Calculated properties

FeSnB2O6 [No. 148] by HSE06 => unit-cell volume (hexagonal axes, Z = 3) 295.5 Å³
gamma AlTi by PBE => cell volume 32.41 Å³, number of formula units Z 1
Mg3Au [No. 187] by AM05 => unit cell volume 81.76 Å³, number of atoms in the cell 4
LiK2As [No. 160] by PET-MAD-S 1.6 (machine-learned potential) => cell volume V (hexagonal axes, 12 atoms) 358.1 Å³